Computed values

C10H9Cl2HgN3 in P-1 by r2SCAN+rVV10 → volume of the conventional unit cell 559.5 Å³, number of atoms in the cell 50, volume per atom 11.19 Å³
SrAl2ZrO6 in I-42m by SevenNet-l3i5 (machine-learned potential) → volume of the conventional unit cell (20 atoms) 208.1 Å³